DFT results

Formula; Space group; Functional; Formation enthalpy [eV atom⁻¹]
Zr₂BiAs; R-3m; DFT-r2SCAN; -0.87